Mg2CoZn [Imm2] by DFT (r2SCAN) → density of states at the Fermi level 0.30 per eV per atom
Ag3SeF8 [C222] by hybrid DFT (HSE06) → highest Ag on-site moment magnitude within atom-centered spheres 0.48 μ_B, highest F on-site moment magnitude within atom-centered spheres 0.13 μ_B
LaYAg [Cmcm] by DFT (r2SCAN) → 5d-projected electron count per La site in the occupied bands 2.3, La 5d-band center vs. E_F (occupied states) -1.34 eV, 4f-projected electron count per La site in the occupied bands 0.1, La 4f-band center vs. E_F (occupied states) -1.13 eV, 4d-projected electron count per Y site in the occupied bands 2.1, Y 4d-band center vs. E_F (occupied states) -0.91 eV
Ba2RhOF6 [Cc] by DFT (r2SCAN) → r.m.s. amplitude of vibration of oxygen parallel to the a axis at 298 K 0.113 Å, root-mean-square displacement of oxygen atoms along b at 298 K 0.099 Å, 298 K rms displacement ⟨u_c²⟩^(1/2) of oxygen atoms 0.071 Å, r.m.s. amplitude of vibration of fluorine parallel to the a axis at 298 K 0.119 Å, root-mean-square displacement of fluorine atoms along b at 298 K 0.120 Å, 298 K rms displacement ⟨u_c²⟩^(1/2) of fluorine atoms 0.115 Å
SrCaRh2O6 [C2/m] by hybrid DFT (HSE06) → net magnetization 0.2 μ_B/atom
V2Cu3Sb4 [P6_3/mmc] by DFT (r2SCAN) → incompressibility 98 GPa
Pd3V4Te16 [C2/m] by r2SCAN+rVV10 → 4d-projected electron count per Pd site in the occupied bands 9.2, Pd 4d-band center vs. E_F (occupied states) -3.79 eV, 3d-projected electron count per V site in the occupied bands 3.9, V 3d-band center vs. E_F (occupied states) -1.60 eV, 5s-projected electron count per Te site in the occupied bands 1.9, Te 5s-band center vs. E_F (occupied states) -11.33 eV
monoclinic tantalum oxynitride (100) covered by orthorhombic distrontium germanide (001) by r2SCAN+rVV10 with HSE06 band edges → valence band step from TaON to Sr2Ge 2.50 eV, conduction band step from TaON to Sr2Ge 0.203 eV
Ba2MgZn3Ga4 [P-4m2] by DFT (r2SCAN) → width of the energy range where the principal components of Re ε differ in sign 0.00 eV, average interband ε₂ between 800 and 2500 nm 25
TlNi(CO3)2 [R-3] by r2SCAN+U → m_h* (ab plane) 5.5 m₀, m_h* along c 9.1 m₀
Cs2CoBr4 [P2_1/m] by hybrid DFT (HSE06) → calculated band gap 4.2 eV
anatase TiO2 [I41/amd], interstitial O by hybrid DFT (HSE06) (remark: further charges may be stable) → ZPL position for electron capture by a center of charge +3 2.62 eV, Franck–Condon shift for electron capture at charge +3 1.29 eV, mean energy of the phonons coupled to electron capture by a center of charge +3 95 meV, S (Huang–Rhys, lower bound) for e⁻ capture at q = +3 13.5, classical nonradiative multiphonon (NMP) barrier for electron capture in charge state +3 0.34 eV, PL peak position for radiative electron capture by the +3 charge state 1.33 eV
PbCrPuO6 [P-31c] by DFT (r2SCAN) → electron eff. mass (ab plane) 9.2 m₀, electron mass parallel to the c-axis 24 m₀
zirconium triselenide monolayer on an antimony(0001) electrode by r2SCAN+rVV10 with HSE06 band edges (remark: this method failed a lab check: a barrier's change between two contacts, against spectra) → n-type Schottky barrier 0.528 eV, p-type Schottky barrier 0.696 eV
AgAuZn [Cm] by DFT (r2SCAN) → ε′(633 nm) -16, ε_2 at 633 nm 5.7
yaroshevskite (Cu9V4O18Cl2) by r2SCAN shifted to the HSE06 gap → long-wavelength refractive index 2.15, ε_∞ 4.61, refractive index at a wavelength of 589 nm 2.26, double refraction at long wavelengths 0.180, birefringence at 589 nm 0.222, direct absorption onset at α = 1 μm⁻¹ 2.74 eV
Mg4GeTe3S2 [Cm] by DFT (r2SCAN) → frequency of the lowest Γ-point optical mode (negative values denote imaginary frequencies) -105.5 cm⁻¹
bismuth oxyiodide monolayer on a copper(110) electrode by r2SCAN+rVV10 → unrelaxed work of separation W_sep 0.637 J/m², interlayer distance 2.48 Å, WF of the contact 4.44 eV
laurionite-type strontium hydroxide iodide, hole carriers by r2SCAN + SOC → 900 K Seebeck coefficient when doped to 1e+18 carriers per cubic centimeter 783 μV/K, 900 K Seebeck coefficient when doped to 1e+19 carriers per cubic centimeter 584 μV/K, 900 K Seebeck coefficient when doped to 1e+20 carriers per cubic centimeter 386 μV/K, 900 K Seebeck coefficient when doped to 1e+21 carriers per cubic centimeter 193 μV/K
NbVGeC [P-3m1] by DFT (r2SCAN) → C11 292 GPa, C12 135 GPa, C13 151 GPa, C33 291 GPa, C44 159 GPa, C14 -11.4 GPa
Mg(VO)4(PO4)4 [P1] by r2SCAN+U → m*_DOS (electrons) 5.9 m₀, CB effective density of states at room temperature 3.6e+20 cm⁻³, energy of the next same-spin conduction band above the lowest conduction band 0.34 eV, energy offset to the CBM of the other spin channel 0.01 eV, effective mass of holes 7.3 m₀, m*_DOS,h 6.6 m₀
PtSeS/hafnium disulfide heterobilayer by r2SCAN+rVV10 → E_b 14.3 meV/Å^2, interlayer distance 3.28 Å, dipole-induced potential step at the interface 0.0159 eV
CaZn2Cl6 [C2/m] by r2SCAN+rVV10 shifted to the HSE06 gap → long-wavelength refractive index 1.71, ε_∞ 2.91, refractive index at a wavelength of 589 nm 1.73, double refraction at long wavelengths 0.012, birefringence at 589 nm 0.013, Abbe value 43
Mo0.75W0.25Se2/Sb2Te2Se heterobilayer by r2SCAN+rVV10 with HSE06 band edges (remark: this method failed a lab check: barrier for holes) → valence band step from Mo0.75W0.25Se2 to Sb2Te2Se 0.358 eV
CaZnOS (calcium zinc oxysulfide) [P6_3mc], 300 K by DFT (r2SCAN) → frequency below which phonons contribute 50% of κ_L 70 cm⁻¹, frequency below which phonons contribute 90% of κ_L 210 cm⁻¹
Ca3LaAl8 [R3m] by DFT (r2SCAN) → colour parameter L* 82, CIELAB a* -1, CIELAB yellow-blue coordinate b* 1, CIELAB chroma 1
Pt2SSe2Te [Pm], neutral native Se interstitial (Se_{i}), supercell size: 24 atoms, reference: pure elements by BEEF-vdW (remark: doubtful: it includes the strain energy of another functional's geometry) → formation enthalpy 2.8 eV
SrCaSi [P4/nmm] by r2SCAN shifted to the HSE06 gap → long-wavelength refractive index 3.40, ε_∞ 11.5, refractive index at a wavelength of 589 nm 4.34, double refraction at long wavelengths 0.250, birefringence at 589 nm 0.983, direct absorption onset at α = 1 μm⁻¹ 1.11 eV
La2Mg4IrAu [Amm2] by DFT (r2SCAN) → minimum magnesium–iridium bond distance d_min 2.77 Å, minimum magnesium–gold bond distance d_min 2.87 Å, minimum lanthanum–iridium bond distance d_min 2.93 Å, minimum lanthanum–gold bond distance d_min 3.01 Å
Ba5In4Te4Se7 [Imm2] by r2SCAN+rVV10 → band gap pressure coefficient 2.8 meV/GPa, calculated change in band gap per unit volumetric strain -0.09 eV, calculated rate of change of the minimum vertical gap with the natural logarithm of volume -0.10 eV, bulk modulus 32.6 GPa
BaScMgSn2 [I-4m2] by DFT (r2SCAN) → degree of spin polarisation at the Fermi energy -10 %
Zn3B7O13F boracite by DFT (r2SCAN) → 2p-projected electron count per F site in the occupied bands 5.8, centre of gravity of the occupied F 2p states with respect to the top of the valence band -3.31 eV